First-principles data

At the r2SCAN+rVV10 level, tetragonal InPS<sub>4</sub> [I-4] shows a formation enthalpy of -0.5 eV atom⁻¹. Measurements on LaBi (NaCl type, Fm-3m) find a formation enthalpy of -53 kcal/mol. According to GGA-PBE, LaBi [Pm-3m] has a formation enthalpy of -0.8 eV atom⁻¹. At the r2SCAN+rVV10 level, monoclinic Ba<sub>2</sub>MgCl<sub>6</sub> [C2/m] shows a formation enthalpy of -2.7 eV atom⁻¹. According to GGA-PBEsol, tetragonal ordered Hf<sub>0.5</sub>Ti<sub>0.5</sub>N [P4/nmm] (SL with (m, n) = (2, 2)) has a formation enthalpy of -1.9 eV atom⁻¹. According to MACE-MPA-0 (machine-learned potential), rhombohedral CoNiSi<sub>4</sub> [R-3m] has a formation enthalpy of -0.4 eV atom⁻¹. At the r2SCAN meta-GGA level, hexagonal YCuSi [P6<sub>3</sub>/mmc] shows a formation enthalpy of -0.7 eV atom⁻¹. At the r2SCAN meta-GGA level, rhombohedral K<sub>2</sub>Pb<sub>2</sub>O<sub>3</sub> [R32] shows a formation enthalpy of -1.4 eV atom⁻¹. According to r2SCAN meta-GGA, cubic MgPtAl [F-43m] has a formation enthalpy of -0.8 eV atom⁻¹.